DFT results

Task: estimate the MACE-MPA-0 (machine-learned potential) result for lithium iron selenide (LiFeSe2) (No. 122) (remark: not the ground state).
Answer: polycrystalline shear modulus in the Voigt-Reuss-Hill approximation 7.79 GPa, polycrystalline Young's modulus (Hill) 21.43 GPa, single-crystal elastic constant C11 36.16 GPa, single-crystal elastic constant C12 27.40 GPa, single-crystal elastic constant C13 25.43 GPa and single-crystal elastic constant C33 31.23 GPa

Q: What does r²SCAN+D3(BJ) give for V4Se4BrCl3 (No. 8)?
A: The polycrystalline shear modulus in the Voigt-Reuss-Hill approximation is 20.56 GPa, the polycrystalline Young's modulus (Hill) is 50.81 GPa, the Γ-point frequency of the computational cell's topmost phonon branch is 341.7 1/cm, the highest spin moment of any atom is 1.974 μB and the Voigt-Reuss-Hill Poisson ratio ν_VRH is 0.235.

Q: What does SevenNet-l3i5 (machine-learned potential) give for barium iron cobalt phosphide (BaFeCoP2) (No. 5)?
A: The polycrystalline shear modulus in the Voigt-Reuss-Hill approximation is 44.41 GPa, the polycrystalline Young's modulus (Hill) is 114.0 GPa, the Γ-point frequency of the computational cell's topmost phonon branch is 416.8 1/cm, the ΔE relative to the I-4m2 configuration is -10.45 meV atom⁻¹, the Voigt-Reuss-Hill Poisson ratio ν_VRH is 0.283 and the aggregate compressional wave velocity VP is 5.036 km/s.

Q: What does PBEsol give for BaMg2Ag3 (P4/mmm)?
A: The polycrystalline shear modulus in the Voigt-Reuss-Hill approximation is 20.09 GPa, the polycrystalline Young's modulus (Hill) is 53.10 GPa, the single-crystal elastic constant C11 is 54.96 GPa, the single-crystal elastic constant C12 is 39.60 GPa, the single-crystal elastic constant C13 is 46.16 GPa and the single-crystal elastic constant C33 is 91.77 GPa.

Q: What does PET-MAD-S 1.6 (machine-learned potential) give for Zn5BeS4Te2 (No. 156)?
A: The polycrystalline shear modulus in the Voigt-Reuss-Hill approximation is 32.37 GPa, the polycrystalline Young's modulus (Hill) is 83.29 GPa, the single-crystal elastic constant C11 is 109.5 GPa, the single-crystal elastic constant C12 is 45.14 GPa, the single-crystal elastic constant C13 is 35.74 GPa and the single-crystal elastic constant C33 is 133.8 GPa.

Task: estimate the PET-OMat-S (machine-learned potential) result for ZnNa2SiTe4 (No. 82).
Answer: polycrystalline shear modulus in the Voigt-Reuss-Hill approximation 8.09 GPa, polycrystalline Young's modulus (Hill) 21.61 GPa, single-crystal elastic constant C11 45.51 GPa, single-crystal elastic constant C12 15.83 GPa, single-crystal elastic constant C13 18.96 GPa and single-crystal elastic constant C33 19.75 GPa

Q: What does MACE-MPA-0 (machine-learned potential) give for ZrTi5O6 (P-62m)?
A: The polycrystalline shear modulus in the Voigt-Reuss-Hill approximation is 62.15 GPa, the polycrystalline Young's modulus (Hill) is 166.7 GPa, the single-crystal elastic constant C11 is 245.0 GPa, the single-crystal elastic constant C12 is 127.7 GPa, the single-crystal elastic constant C13 is 130.7 GPa and the single-crystal elastic constant C33 is 316.9 GPa.

Q: What does PBEsol give for yttrium lutetium niobium oxide (YLuNb2O8) (No. 8)?
A: The polycrystalline shear modulus in the Voigt-Reuss-Hill approximation is 35.28 GPa, the polycrystalline Young's modulus (Hill) is 98.16 GPa, the Voigt-Reuss-Hill Poisson ratio ν_VRH is 0.391, the aggregate compressional wave velocity VP is 6.059 km/s and the transverse sound velocity vt of the polycrystalline aggregate is 2.562 km/s.